CsI3Br (space group No. 187) by r²SCAN+rVV10 -> unit cell volume 220.6 Å³, number of atoms in the cell 5
lacunar spinel V4AlS8 (space group No. 216) by PBEsol -> volume of the unit cell (52 atoms) 860.1 Å³, volume per atom 16.54 Å³
cubic BaSnO3 (space group Pm-3m) by PBE -> unit cell volume (5 atoms) 72.75 Å³, volume per atom 14.55 Å³
InZn2LiTe4 (space group No. 121) by HSE06 -> cell volume (Z = 2) 493.3 Å³, volume per atom 30.83 Å³
Pt2Sr (space group No. 227) by r2SCAN -> unit cell volume 478.2 Å³, number of atoms in the cell 24
Al4Cu4Pd4Ti2ZrHf (space group No. 121) by r2SCAN -> volume of the conventional unit cell 478.6 Å³, number of formula units Z 2
C2H6Hg (space group No. 14) by HSE06+D3 -> conventional cell volume (Z = 4) 404.5 Å³
SnGe2O6 (space group No. 15) by r2SCAN -> volume of the unit cell 478.1 Å³, number of formula units Z 4
ScInO3 (space group No. 194) by PBE -> unit cell volume (Z = 2) 132.3 Å³
Rb2SeI6 (space group Fm-3m) by PBEsol -> unit cell volume (Z = 4) 1423 Å³, volume per atom 39.54 Å³
Zn3Pd6Mo2Cr (space group No. 65) by r2SCAN (remark: not the ground state) -> unit cell volume 347.8 Å³, number of atoms in the cell 24
PdNi5Te8 (space group F-43m) by PBEsol -> cell volume (56 atoms) 1211 Å³, volume per atom 21.63 Å³
Ir3Pt3GeSi2 (space group No. 189) by r²SCAN+SOC -> cell volume V 131.2 Å³, number of formula units Z 1
CaSO (space group No. 44) by PBEsol -> unit cell volume 106.1 Å³, number of formula units Z 2
GaScCa (space group No. 194) by PET-OMat-S (machine-learned potential) -> volume of the unit cell 144.4 Å³, number of atoms in the cell 6
ZrHf2C3 (space group No. 139) by r²SCAN+SOC -> cell volume V (12 atoms) 152.0 Å³